Computed values

According to r2SCAN meta-GGA, Ca2CuZn2P3 (P63/mmc) has a bulk over shear modulus of 1.46, a longitudinal sound speed of 6.02 km/s, a transverse sound speed of 3.60 km/s, a mean sound speed of 3.98 km/s, a Debye temperature of 447 K and a minimum lattice thermal conductivity of 1.0 W/(m K).
According to HSE06 hybrid DFT, monoclinic SnGeSi4 (Cm) (remark: doubtful: it includes the strain energy of another functional's geometry) has a formation energy of 0.07 eV per atom.
At the r2SCAN meta-GGA level, TlUF6 (R-3) (remark: doubtful) shows a lowest optical phonon at the zone centre (negative if imaginary) of 43.35 cm⁻¹.
At the HSE06+D3 level, GaSiSbTe (R3m) shows a net magnetic moment of 0.00 μB per atom.
According to r2SCAN meta-GGA, monoclinic RhSc2Si2 (C2/m) has an elastic constant (C44) of 80.8 GPa, an elastic constant (C55) of 75.4 GPa, an elastic constant (C66) of 91.2 GPa, an elastic constant (C15) of 0.6 GPa, an elastic constant (C25) of 5.5 GPa and an elastic constant (C35) of 10.1 GPa.
According to r2SCAN meta-GGA, tetragonal PtSrGe3 (I4mm) ((001) plane strained biaxially by -4.5%, remaining dimensions unchanged) has a mean distance to the nearest neighbour of 2.587 Å, a shortest distance from Ge to its first shell of neighbours of 2.413 Å and a longest distance from Ge to its first shell of neighbours of 2.609 Å.
At the r2SCAN+rVV10 level, platinum(110)/rhombohedral copper aluminum oxide (01-12) (remark: this method failed a lab check: work of separation) shows a work of separation of 1.57 J/m².
At the r2SCAN meta-GGA level, orthorhombic HfRbCsO3 (Cmcm) shows an electron density of states mass of 0.43 m_e, an effective density of conduction states at 300 K of 7.1e+18 per cm³, a distance to the next conduction band of 1.09 eV, a hole mass of 3.1 m_e, a hole density of states mass of 6.3 m_e and an effective density of valence states at 300 K of 4e+20 per cm³.
At the r2SCAN+rVV10 level, triclinic SnCu2BaSe3S (P1) shows an electrons per atom (filled shells, Sn 5p) of 2.1, an electrons per atom (filled shells, Se 4p) of 4.8, a band centre from the valence band top (filled shells, Se 4p) of -2.91 eV, an electrons per atom (filled shells, S 3p) of 4.9 and a band centre from the valence band top (filled shells, S 3p) of -3.73 eV.
At the r2SCAN meta-GGA level, tetragonal Ga2IrRhLa (P4/nmm) shows a states at the Fermi level per eV per atom of its element (La 5d) of 0.48, a states at the Fermi level per eV per atom of its element (La 4f) of 0.075, a states at the Fermi level per eV per atom of its element (Rh 4d) of 0.20, a states at the Fermi level per eV per atom of its element (Ir 5d) of 0.51, a states at the Fermi level per eV per atom of its element (Ga 4s) of 0.053 and a states at the Fermi level per eV per atom of its element (Ga 4p) of 0.34.
At the HSE06 hybrid DFT level, triclinic C8H8EuNO9 (P-1) shows a calculated band gap of 2.71 eV.
According to r2SCAN+rVV10, Ga2AlAsSe3 (Cm) has an elastic constant (C46) of 5.4 GPa.